crystal & space group & theory & result \\
\hline
LaGdTl6 & P4/mmm, #123 & r²SCAN & Drude plasma frequency 4.88 eV; r.m.s. Fermi speed 7.15 ×10⁵ m/s; ρ0 × λ 16.3 ×10⁻¹⁶ Ω m²; plasma frequency along the direction where it is lowest 4.81 eV; max. plasma freq. 4.91 eV; product of bulk resistivity and mean free path (ρ0λ) along the optimal axis 15.8 ×10⁻¹⁶ Ω m² \\
AgZnSb & Aem2, #39 & r²SCAN & Drude plasma frequency 1.83 eV; r.m.s. Fermi speed 7.47 ×10⁵ m/s; ρ0 × λ 112 ×10⁻¹⁶ Ω m²; plasma frequency along the direction where it is lowest 1.59 eV; max. plasma freq. 1.94 eV; product of bulk resistivity and mean free path (ρ0λ) along the optimal axis 98.7 ×10⁻¹⁶ Ω m² \\
ZrTaRu2 & P4/mmm, #123 & r²SCAN & Drude plasma frequency 5.21 eV; r.m.s. Fermi speed 4.78 ×10⁵ m/s; ρ0 × λ 9.64 ×10⁻¹⁶ Ω m²; plasma frequency along the direction where it is lowest 5.15 eV; max. plasma freq. 5.34 eV; product of bulk resistivity and mean free path (ρ0λ) along the optimal axis 9.62 ×10⁻¹⁶ Ω m² \\
CrCo4Ni & P4/mmm, #123 & r²SCAN & Drude plasma frequency 5.40 eV; r.m.s. Fermi speed 3.67 ×10⁵ m/s; ρ0 × λ 6.97 ×10⁻¹⁶ Ω m²; plasma frequency along the direction where it is lowest 4.66 eV; max. plasma freq. 5.74 eV; product of bulk resistivity and mean free path (ρ0λ) along the optimal axis 6.09 ×10⁻¹⁶ Ω m² \\
YZrPd2 & Amm2, #38 & r²SCAN & Drude plasma frequency 3.75 eV; r.m.s. Fermi speed 4.09 ×10⁵ m/s; ρ0 × λ 15.2 ×10⁻¹⁶ Ω m²; plasma frequency along the direction where it is lowest 3.60 eV; max. plasma freq. 3.90 eV; product of bulk resistivity and mean free path (ρ0λ) along the optimal axis 14.1 ×10⁻¹⁶ Ω m² \\
La2PdCu & Amm2, #38 & r²SCAN & Drude plasma frequency 3.93 eV; r.m.s. Fermi speed 3.94 ×10⁵ m/s; ρ0 × λ 13.4 ×10⁻¹⁶ Ω m²; plasma frequency along the direction where it is lowest 3.48 eV; max. plasma freq. 4.35 eV; product of bulk resistivity and mean free path (ρ0λ) along the optimal axis 10.7 ×10⁻¹⁶ Ω m² \\
Ag5ZnAl6 & C2/m, #12 & r²SCAN & Drude plasma frequency 7.18 eV; r.m.s. Fermi speed 10.2 ×10⁵ m/s; ρ0 × λ 10.3 ×10⁻¹⁶ Ω m²; plasma frequency along the direction where it is lowest 6.13 eV; max. plasma freq. 7.84 eV; product of bulk resistivity and mean free path (ρ0λ) along the optimal axis 8.56 ×10⁻¹⁶ Ω m² \\
TaMoNi14 & P4/mmm, #123 & r²SCAN & Drude plasma frequency 2.55 eV; r.m.s. Fermi speed 1.66 ×10⁵ m/s; ρ0 × λ 16.7 ×10⁻¹⁶ Ω m²; plasma frequency along the direction where it is lowest 1.83 eV; max. plasma freq. 2.85 eV; product of bulk resistivity and mean free path (ρ0λ) along the optimal axis 14.2 ×10⁻¹⁶ Ω m² \\
Ni5InSe8 & F-43m, #216 & r²SCAN & Drude plasma frequency 2.33 eV; r.m.s. Fermi speed 3.26 ×10⁵ m/s; ρ0 × λ 32.3 ×10⁻¹⁶ Ω m²; degree of spin polarization of the current 100 % \\
Y2Ga7 & P-3m1 & r²SCAN & Drude plasma frequency 4.78 eV; r.m.s. Fermi speed 7.53 ×10⁵ m/s; ρ0 × λ 17.7 ×10⁻¹⁶ Ω m²; plasma frequency along the direction where it is lowest 4.08 eV; max. plasma freq. 5.10 eV; product of bulk resistivity and mean free path (ρ0λ) along the optimal axis 15.3 ×10⁻¹⁶ Ω m² \\
PtCuAl4 & P4/mmm, #123 & r²SCAN & Drude plasma frequency 7.44 eV; r.m.s. Fermi speed 10.3 ×10⁵ m/s; ρ0 × λ 9.49 ×10⁻¹⁶ Ω m²; plasma frequency along the direction where it is lowest 6.87 eV; max. plasma freq. 7.71 eV; product of bulk resistivity and mean free path (ρ0λ) along the optimal axis 8.76 ×10⁻¹⁶ Ω m² \\
HfTiRuRh & F-43m & r²SCAN & Drude plasma frequency 4.61 eV; r.m.s. Fermi speed 3.80 ×10⁵ m/s; ρ0 × λ 9.33 ×10⁻¹⁶ Ω m² \\
Pd2CuIn3 & P4/mmm, #123 & r²SCAN & Drude plasma frequency 6.71 eV; r.m.s. Fermi speed 10.0 ×10⁵ m/s; ρ0 × λ 11.7 ×10⁻¹⁶ Ω m²; plasma frequency along the direction where it is lowest 5.59 eV; max. plasma freq. 7.20 eV; product of bulk resistivity and mean free path (ρ0λ) along the optimal axis 10.5 ×10⁻¹⁶ Ω m² \\
Ba2NiGa & R3m, #160 & r2SCAN+rVV10 & Drude plasma frequency 2.41 eV; r.m.s. Fermi speed 3.07 ×10⁵ m/s; ρ0 × λ 29.3 ×10⁻¹⁶ Ω m²; plasma frequency along the direction where it is lowest 1.26 eV; max. plasma freq. 2.81 eV; product of bulk resistivity and mean free path (ρ0λ) along the optimal axis 22.7 ×10⁻¹⁶ Ω m² \\
CuZn15 & P-6m2, #187 & r²SCAN & Drude plasma frequency 7.30 eV; r.m.s. Fermi speed 12.6 ×10⁵ m/s; ρ0 × λ 12.6 ×10⁻¹⁶ Ω m²; plasma frequency along the direction where it is lowest 6.90 eV; max. plasma freq. 8.03 eV; product of bulk resistivity and mean free path (ρ0λ) along the optimal axis 10.5 ×10⁻¹⁶ Ω m² \\
FeIr5 & Cm, #8 & r²SCAN & Drude plasma frequency 4.29 eV; r.m.s. Fermi speed 3.29 ×10⁵ m/s; ρ0 × λ 10.1 ×10⁻¹⁶ Ω m²; plasma frequency along the direction where it is lowest 2.83 eV; max. plasma freq. 6.11 eV; product of bulk resistivity and mean free path (ρ0λ) along the optimal axis 5.61 ×10⁻¹⁶ Ω m² \\
PdCu6Au & P4/mmm, #123 & r²SCAN & Drude plasma frequency 6.49 eV; r.m.s. Fermi speed 9.25 ×10⁵ m/s; ρ0 × λ 11.4 ×10⁻¹⁶ Ω m²; plasma frequency along the direction where it is lowest 6.36 eV; max. plasma freq. 6.55 eV; product of bulk resistivity and mean free path (ρ0λ) along the optimal axis 11.2 ×10⁻¹⁶ Ω m² \\
Nb15Ru & Pm-3m & r²SCAN & Drude plasma frequency 6.78 eV; r.m.s. Fermi speed 5.11 ×10⁵ m/s; ρ0 × λ 6.17 ×10⁻¹⁶ Ω m² \\
ordered Ba0.5Ca0.5Mg3 & Amm2, #38 & r²SCAN & Drude plasma frequency 3.23 eV; r.m.s. Fermi speed 4.32 ×10⁵ m/s; ρ0 × λ 22.9 ×10⁻¹⁶ Ω m²; plasma frequency along the direction where it is lowest 3.19 eV; max. plasma freq. 3.26 eV; product of bulk resistivity and mean free path (ρ0λ) along the optimal axis 22.5 ×10⁻¹⁶ Ω m² \\
SrAu3Al3 & Pmmn, #59 & r²SCAN & Drude plasma frequency 4.71 eV; r.m.s. Fermi speed 7.73 ×10⁵ m/s; ρ0 × λ 17.8 ×10⁻¹⁶ Ω m²; plasma frequency along the direction where it is lowest 3.40 eV; max. plasma freq. 5.83 eV; product of bulk resistivity and mean free path (ρ0λ) along the optimal axis 11.8 ×10⁻¹⁶ Ω m² \\
LaNiRhP2 & P4/nmm, #129 & r²SCAN & Drude plasma frequency 2.31 eV; r.m.s. Fermi speed 3.43 ×10⁵ m/s; ρ0 × λ 38.5 ×10⁻¹⁶ Ω m²; plasma frequency along the direction where it is lowest 2.21 eV; max. plasma freq. 2.36 eV; product of bulk resistivity and mean free path (ρ0λ) along the optimal axis 35.3 ×10⁻¹⁶ Ω m² \\
Ba5Au2N2 & C2/m & r2SCAN+rVV10 & Drude plasma frequency 1.67 eV; r.m.s. Fermi speed 3.69 ×10⁵ m/s; ρ0 × λ 68.4 ×10⁻¹⁶ Ω m²; plasma frequency along the direction where it is lowest 1.49 eV; max. plasma freq. 1.93 eV; product of bulk resistivity and mean free path (ρ0λ) along the optimal axis 54.9 ×10⁻¹⁶ Ω m² \\
Co6Al19 & C2/m, #12 & r²SCAN & Drude plasma frequency 2.54 eV; r.m.s. Fermi speed 3.59 ×10⁵ m/s; ρ0 × λ 29.5 ×10⁻¹⁶ Ω m²; plasma frequency along the direction where it is lowest 1.95 eV; max. plasma freq. 3.28 eV; product of bulk resistivity and mean free path (ρ0λ) along the optimal axis 19.1 ×10⁻¹⁶ Ω m² \\
Pa3P4 & I-43d, #220 & r²SCAN & Drude plasma frequency 2.29 eV; r.m.s. Fermi speed 1.67 ×10⁵ m/s; ρ0 × λ 18.1 ×10⁻¹⁶ Ω m² \\